Simulation summary

Calculations on GeP<sub>2</sub>Se<sub>6</sub> (No. 146) with r2SCAN and r2SCAN+rVV10 (remark: signs depend on the cell's orientation) yield an ionic contribution to the Pockels coefficient r<sub>33</sub> of 0.90 pm/V, an ionic contribution to the Pockels coefficient r<sub>11</sub> of -0.04 pm/V, an ionic contribution to the Pockels coefficient r<sub>22</sub> of -0.29 pm/V, an ionic contribution to the Pockels coefficient r<sub>13</sub> of 0.11 pm/V, an ionic contribution to the Pockels coefficient r<sub>51</sub> of 0.23 pm/V and an ionic contribution to the Pockels coefficient r<sub>41</sub> of -0.01 pm/V.
Calculations on antiperovskite BiCa<sub>3</sub>N with strained cells' levels (r2SCAN, without spin-orbit coupling) yield a deformation potential E<sub>def</sub> of the valence band of 2.3 eV.
With HISS, we obtain for fluorite CaF<sub>2</sub>(311) (11.4 Å film) a calculated bandgap of 8.5 eV. Measurements on bulk CaF2 (Fm-3m) find a band gap of 12.0 eV (298 K).
Calculations on ordered Cs<sub>0.5</sub>K<sub>1.5</sub>TlBr<sub>3</sub> (No. 12) with r2SCAN+rVV10 yield a number of electrons in occupied 5p states per Cs atom of 6.0, a normalized first moment of the occupied Cs 5p projected density of states about the VBM of -6.82 eV, a number of electrons in occupied 3p states per K atom of 6.0, a normalized first moment of the occupied K 3p projected density of states about the VBM of -12.10 eV, a number of electrons in occupied 6s states per Tl atom of 2.0 and a normalized first moment of the occupied Tl 6s projected density of states about the VBM of -3.32 eV.
With r2SCAN+rVV10 with HSE06 band edges, we obtain for P<sub>In</sub> in ordered In<sub>0.875</sub>Ga<sub>0.125</sub>P (No. 216) (site 4a at 0 0 0) (remark: further charges may be stable) a luminescence band width at 300 K for capture of a hole by the defect with charge +1 of 0.26 eV.
With DFT-r2SCAN, we obtain for ZnNi<sub>3</sub>Si<sub>2</sub> (No. 191) an unscreened plasma frequency of 5.26 eV, an RMS Fermi velocity of 5.23 ×10⁵ m/s, a ρ<sub>0</sub> × λ of 11.3 ×10⁻¹⁶ Ω m², a min. plasma freq. of 3.19 eV, a ħω_p (max) of 7.92 eV and a resistivity scaling figure of merit ρλ for the best axis of 5.93 ×10⁻¹⁶ Ω m².
Calculations on VU<sub>2</sub>Na<sub>3</sub>S<sub>6</sub> (No. 12) with DFT-r2SCAN yield an unsigned on-site spin magnetic moment (U, w/ SOC) of 2.11 μ_B and an unsigned on-site spin magnetic moment (V, w/ SOC) of 2.39 μ_B.
Calculations on NiScB<sub>4</sub>(100) (No. 55) (outermost layer B, subsurface ScNiB<sub>2</sub>) with DFT-r2SCAN yield a tensile surface stress τ averaged over in-plane directions of 1.5 N/m.
Calculations on ludwigite-type Ni<sub>5</sub>SnO<sub>10</sub>B<sub>2</sub> (No. 62) with r2SCAN+U yield a √⟨u_a²⟩ of B at 298 K of 0.064 Å, an RMS atomic displacement (B, b axis, 298 K) of 0.071 Å, an rms displacement of B along c at 298 K of 0.061 Å, a √⟨u_a²⟩ of O at 298 K of 0.067 Å, an RMS atomic displacement (O, b axis, 298 K) of 0.079 Å and an rms displacement of O along c at 298 K of 0.065 Å.
With DFT-r2SCAN, we obtain for La2ScPt3Sn4 (P-4m2) an interband contribution to ε<sub>2</sub> at 0.5 eV of 47, an interband contribution to ε<sub>2</sub> at 0.75 eV of 26, an interband contribution to ε<sub>2</sub> at 1 eV of 21, an interband contribution to ε<sub>2</sub> at 1.25 eV of 20, an interband contribution to ε<sub>2</sub> at 1.5 eV of 21 and an interband contribution to ε<sub>2</sub> at 2 eV of 15.
With DFT-r2SCAN, we obtain for Rh<sub>3</sub>PtCo<sub>4</sub> (No. 160) a net spin moment of 1.3 μB per atom.
Calculations on a neutral F vacancy in FeVP2O8F2 (P-1) (28-atom cell) with DFT-r2SCAN yield a net spin magnetic moment per cell of 11 μ_B and a maximum atom-resolved spin moment of 4.201 μ_B.